Within r²SCAN, Ca₂TiSnO₆ (P4/mmm) is found to have a conventional cell volume (Z = 1) of 122.8 Å³.

Ta₁₁Mo (Immm) was studied in SOGGA11, where its unit cell volume (Z = 2) equals 439.4 Å³ and its volume per atom equals 18.31 Å³.

Within r²SCAN, Ag₂CdSiS₃Te (Cm) is found to have a unit-cell volume of 386.8 Å³ and a number of formula units Z of 2.

barium boride (BaB₆) (Pm3̄m) was studied in BEEF-vdW, where its cell volume V equals 78.05 Å³ and its number of formula units Z equals 1.

In4AsSb3 (Amm2) was studied in PET-MAD-S 1.6 (machine-learned potential), where its volume of the conventional unit cell equals 532.2 Å³ and its number of atoms in the cell equals 16.

Within r2SCAN+rVV10, Sb2TeS2 (P21/c) is found to have a unit cell volume (20 atoms) of 572.8 Å³.

NaTmTi₂O₆ (Pmn2₁) was studied in r2SCAN+rVV10, where its unit cell volume (20 atoms) equals 213.8 Å³.

Li₅BiMgSn₅O₁₆ (C222₁) was studied in r²SCAN, where its volume of the unit cell equals 1334 Å³ and its number of formula units Z equals 4.

CuBSTe (I2₁2₁2₁) was studied in PET-OMat-S (machine-learned potential), where its unit cell volume (16 atoms) equals 284.3 Å³ and its volume per atom equals 17.77 Å³.

Within r²SCAN, CaYb₂I₆ (P4₂/m) is found to have a volume of the unit cell of 1046 Å³ and a number of atoms in the cell of 18.

Within r2SCAN+rVV10, Cs₃CdBr₅ (I4/mcm) is found to have a volume of the conventional unit cell of 1404 Å³ and a number of formula units Z of 4.

Within r2SCAN+rVV10, CuSnOF₇ (C2/m) is found to have a cell volume V of 552.4 Å³ and a number of formula units Z of 4.

Within HSE06, cubic barium ruthenium trioxide (remark: doubtful) is found to have a unit cell volume of 63.51 Å³ and a number of atoms in the cell of 5.

Within r²SCAN, La₂PtSi (P2₁/m) is found to have a unit-cell volume of 208.5 Å³ and a number of atoms in the cell of 8.

Within r2SCAN+rVV10, Tl2InTaS4 (I-42m) is found to have a cell volume V (Z = 2) of 441.6 Å³.

V₃WO₈ (P2/m) was studied in SevenNet-l3i5 (machine-learned potential) (remark: doubtful: it relaxed to a cell whose proportions differ from the given one's by over 8%), where its cell volume V (Z = 1) equals 131.5 Å³.

Within PBEsol, NiAg2In4 (R-3m) is found to have a unit-cell volume (hexagonal axes) of 444.5 Å³, a number of atoms in the cell of 21 and a volume per atom of 21.16 Å³.

Within PBEsol, CoNi₅Al₂ (I4/mmm) is found to have a cell volume of 174.7 Å³ and a number of atoms in the cell of 16.

Within r2SCAN+D4, TaNbSe₂Cl₂ (P3m1) is found to have a volume of the unit cell of 127.4 Å³ and a number of formula units Z of 1.

HfZrAg (P4/mmm) was studied in PBEsol, where its volume of the unit cell (6 atoms) equals 121.5 Å³.

Within PBE, Tl₂AlF₅ (Cmcm) is found to have a unit cell volume of 619.8 Å³ and a number of formula units Z of 4.

triclinic CaGe₂O₅ was studied in rigid-ion Morse (force field) (remark: doubtful), where its unit-cell volume (Z = 2) equals 189.1 Å³.

Within rVV10, chalcopyrite copper aluminium ditelluride is found to have a unit cell volume of 457.3 Å³, a number of formula units Z of 4 and a volume per atom of 28.58 Å³.

CaIn₂F₈ (C2/m) was studied in r2SCAN+rVV10, where its unit cell volume equals 313.9 Å³ and its number of formula units Z equals 2.